First-principles data

[r2SCAN meta-GGA] monoclinic U2Pu3Nb2O12 [C2/m, no. 12]: energy of formation = -3.30 eV/atom